[PBEsol, with HSE06's band energies] CdI2-type S2Si in P-3m1: acoustic-phonon share of the inverse hole mobility 1/μ_h (nearest 5%) = 25 %, hole transport lifetime τ_tr = 16 fs, hole mobility μ_h along the tetragonal, trigonal or hexagonal c axis = 68 cm²/Vs, mobility of holes along the most favourable axis, computed using full matrix elements = 68 cm²/Vs, p-type Seebeck coefficient magnitude predicted by that model for 10¹⁸ carriers/cm³ = 610 μV K⁻¹, hole density-of-states effective mass (HSE06 bands) = 4.58 mₑ